{"compound": "SbB2O3(CO3)", "space_group": "P63/mmc", "method": "r2SCAN+rVV10", "unit cell volume [Å³]": 257.4, "number of formula units Z": 2}